Crystal	Symmetry	System	Functional	Remark	Result	expt.
AgIBr2(1 0 0) slab	#12	thickness t = 3.7 Å	r²SCAN+D4	-	surface ionization energy 5.7 eV	-
Tb3O2(SeO3)2Cl	#62	-	DFT (r2SCAN)	-	inverse volume compressibility 73.0 GPa	-
Mn3Pd7	I4/mmm	-	DFT (r2SCAN)	-	formation energy -0.4 eV atom⁻¹	-
CoSi2(110) (Fm-3m) contact to CuI(11-20) (P6_3mc)	-	-	r²SCAN+rVV10 with HSE06 band edges	this method failed a lab check: a barrier's change between two metals on one substrate	electron injection barrier 1.95 eV; hole injection barrier 0.641 eV	-
CsCu3MnSe4	#11	-	DFT (r2SCAN)	-	mean net atomic charge of Cs from Bader analysis 0.83 e; mean net atomic charge of Cu from Bader analysis 0.41 e; mean net atomic charge of Mn from Bader analysis 1.04 e; mean net atomic charge of Se from Bader analysis -0.78 e	-
SrWO3	#221	-	DFT (r2SCAN)	-	V/N 13 Å3/atom	-
alpha-Cu3(AsO4)2	#14	-	r²SCAN and HSE06	-	centre of the most intense infrared absorption band 758 1/cm; integrated intensity of the strongest infrared absorption band 1645 km/mol; total IR intensity 7178 km/mol; ωLO,max 882 1/cm	-
NbCoRu	#194	-	DFT (r2SCAN)	-	dNN(Nb–Co) 2.44 angstrom; nearest-neighbour Ru–Ru distance 2.65 angstrom	-
murchisite (Cr5S6)	P-31c	(10-10) surface, ending in Cr3S4 over Cr4S4	DFT (r2SCAN)	-	workfunction 4.7 eV	-
La2CoSi	#160	-	r²SCAN+rVV10	-	exfoliation energy 59.3 meV/Å²; E_exfoliation 217 meV per atom; Fermi-level DOS of the isolated layer 0.44 per eV per atom; single-layer work function Φ 3.00 eV	-
FeMnPt3Ni	P4mm	-	PBEsol+DMFT	not the ground state	largest paramagnetic-state d-shell local moment at long times 3.713 μ_B; largest instantaneous d-electron local moment 3.854 μ_B	-
BaGaF5	P212121	interstitial Ga	r²SCAN with HSE06 band edges	further charges may be stable	triple donor level (+3/+2) above Ev 4.62 eV; triple donor level (+3/+2) below Ec 3.91 eV; double donor level (+2/+1) above Ev 4.63 eV; double donor level (+2/+1) below Ec 3.91 eV	-
LaVN3	P1	-	DFT (r2SCAN)	-	r2SCAN high-frequency relative permittivity 10.38	-
Zn	#166	-	DFT (r2SCAN)	-	mean Zn Bader volume 14.6 Å³	-
Ca7Re8O32	P-4	-	DFT (r2SCAN)	-	D_calc 5.98 g/cm3; formation energy with respect to competing phases 12 meV per atom; cohesive energy per atom 5.83 eV atom⁻¹	-
Rb2NaBiF6	Fm-3m	electrons	HSE06 + spin-orbit coupling	-	300 K Seebeck coefficient when doped to 1e+18 carriers per cubic centimeter -677 uV/K; 300 K Seebeck coefficient when doped to 1e+19 carriers per cubic centimeter -479 uV/K; 300 K Seebeck coefficient when doped to 1e+20 carriers per cubic centimeter -285 uV/K; 300 K Seebeck coefficient when doped to 1e+21 carriers per cubic centimeter -119 uV/K	-
GdRu2Ge2(1 0 1) slab	#139	terminated by Ge over Ru	DFT (r2SCAN)	-	site-projected magnetic moment of the outermost Gd atoms 7.08 μ_B	-
r-BN	-	-	r²SCAN+rVV10	-	single-axis rms displacement u_rms (B, 0 K) 0.052 angstrom; single-axis rms displacement u_rms (N, 0 K) 0.052 angstrom	-
Rb2CuAuBr6	#139	-	r²SCAN + spin-orbit coupling	-	valence-band spin-splitting energy 0.00 meV; valence-band spin-splitting coefficient α 0.00 eV Å; spin splitting ΔCB 0.00 meV; k-linear conduction-band spin-splitting coefficient 0.00 eV Å	-
TaMoN	P4/nmm	N migration by the vacancy mechanism, path: the easiest	r²SCAN on a learned potential's paths	-	migration energy 3.13 eV	-
SrSnF6	#149	sheared by +3.6% between the [11-20] and [1-100] axes	DFT-PBEsol	-	lowest zone-centre optic mode frequency (negative when imaginary) 57.46 1/cm; orientationally averaged electronic relative permittivity εr,∞ 2.063; n_avg (long-wavelength limit, mean over directions) 1.436	-
KTlI2	#160	+4.5% [11-20] uniaxial strain	DFT (r2SCAN)	-	lowest zone-centre optic mode frequency (negative when imaginary) 37.48 1/cm; orientationally averaged electronic relative permittivity εr,∞ 3.639; n_avg (long-wavelength limit, mean over directions) 1.908	-
SrLa2O4	#63	-	DFT (r2SCAN)	-	E_above_hull 78 meV per atom; cohesive energy per atom 6.41 eV atom⁻¹; D_calc 5.86 g/cm3	-
Tl6SCl4(1 0 0) slab	#128	terminated by Tl (out of TlCl2) over 2 Cl (out of TlCl2) and Tl, from the bulk band edges	r²SCAN+rVV10	-	surface electron affinity χ 2.9 eV	-
CrCo2Rh	I-4m2	-	DFT (r2SCAN)	-	mean net atomic charge of Cr from Bader analysis 0.83 e; mean net atomic charge of Co from Bader analysis -0.02 e; mean net atomic charge of Rh from Bader analysis -0.80 e	-
Sr3AlAs3	#64	free carriers (electrons)	r²SCAN + spin-orbit coupling	-	maximum S²σ/τ at room temperature for abs(S) ≥ 100 μV/K 3.0 ×10¹⁰ W/(m K² s); maximum S²σ/τ at 600 K for abs(S) ≥ 100 μV/K 11 ×10¹⁰ W/(m K² s)	-
Ca2MnVO6	#11	-	r²SCAN+U	-	dNN(V–O) 1.84 angstrom; dNN(Mn–O) 1.90 angstrom; dNN(Ca–O) 2.32 angstrom	-
YAu3P	I4mm	-	DFT-PBEsol	-	lowest zone-centre optic mode frequency (negative when imaginary) 52.65 1/cm	-
Na2PbPuCl8	#10	-	r²SCAN+rVV10	-	E_above_hull 51 meV per atom; cohesive energy per atom 3.56 eV atom⁻¹; D_calc 3.83 g/cm3; formation energy with SOC -1.907 eV atom⁻¹	-
LiInS2	#160	-	hybrid DFT (HSE06)	-	computed energy band gap 1.8 eV	LiInS2 (Pna21): band gap = 3.57 eV (298 K)
monoclinic ZrO2	#14	Hf_Zr–F_i pair	DFT (r2SCAN)	Hf_Zr–F_i(+1) can rearrange into a lower defect; Hf_Zr–F_i can rearrange into a lower defect; F_i(+1) can rearrange into a lower defect; F_i can rearrange into a lower defect	Eb (energy cost of separating the pair) for Hf_Zr[0] + F_i[+1] -> (Hf_Zr–F_i)[+1] 0.02 eV	-
Cs2HgPo	#225	-	r²SCAN+rVV10	-	me* (DOS) 1.4 mₑ; conduction band effective density of states Nc at room temperature 4e+19 per cm³; gap to the next-higher conduction band 0.98 eV; hole effective mass mp* 1.4 mₑ; hole density-of-states effective mass 5.5 mₑ; hole effective density of states (Nv) at room temperature 3.2e+20 per cm³	-